[r2SCANh] Li3Mo4O5N3 (P63mc): magnetic moment = 0.00 μB per formula unit
[r2SCAN meta-GGA] Hg13Se2 (C2/m): total spin moment per formula unit = 0.00 μB
[r2SCAN meta-GGA] SrGeO2 (P4/n): net moment = 0.00 μB/formula unit
[r2SCAN+rVV10] MgZnS2 (I-42d): magnetic moment = 0.00 μB per formula unit
[HSEsol] MgSc2O4 (P4122): total magnetic moment = 0.00 μB/formula unit
[r2SCAN meta-GGA] Sn3GeTe4 (R3m): magnetic moment = 0.00 μB per formula unit
[HSE06 hybrid DFT] Ga2SbP (I-42d): net magnetic moment = 0.00 μB/formula unit
[MS2] kalininite (ZnCr2S4) (remark: in its own antiferromagnetic order): net moment per formula unit = 0.00 μB
[r2SCAN meta-GGA] Dy4Ge3S12 (R3c) (remark: 4f moments left out): total spin moment per formula unit = 0.00 μB
[r2SCAN meta-GGA] RuO(SO4) (C2/c): net moment per formula unit = 0.00 μB
[HSE06 hybrid DFT] Sc5Co4Pb (P4/mmm) (remark: doubtful: it relaxed to a cell whose proportions differ from the given one's by over 8%; another spin order may be lower): total magnetic moment per formula unit = 2.05 μB
[r2SCAN meta-GGA] half-Heusler TiFeSb: total spin moment = 0.98 μB per formula unit